SrScRhS4 (P21/c) by r²SCAN -> magnetic moment 0.00 μB per formula unit
triclinic KMo6Se2S10 (P-1) by r²SCAN -> magnetic moment 0.00 μB per formula unit
cubic CoZrF6 by GGA-PBE (remark: other calculations of this phase find no net moment) -> magnetic moment 3.00 μB per formula unit
Hf3Pd5 (P4/mmm) by r²SCAN -> magnetic moment 0.00 μB per formula unit
hexagonal GdNiIr4 (P-6m2) by r²SCAN -> magnetic moment 6.89 μB per formula unit
cubic TiV2O7 (Pa-3) by r²SCAN+U -> magnetic moment 0.00 μB per formula unit
monoclinic WSe4 (C2/c) by r²SCAN+rVV10 -> magnetic moment 0.00 μB per formula unit
sylvanite AgAuTe4 by r²SCAN+rVV10 -> magnetic moment 0.00 μB per formula unit
cubic Cr3Si (Fm-3m) by GGA-PBEsol (remark: another spin order may be lower) -> magnetic moment 0.97 μB per formula unit
LaPaSe2 (R-3m) by r²SCAN (remark: the magnetic order is undecided) -> magnetic moment 0.00 μB per formula unit
orthorhombic CeAl (Cmcm) by HSE12 -> magnetic moment 1.03 μB per formula unit
cubic Laves phase LaOs2 by r²SCAN -> magnetic moment 0.00 μB per formula unit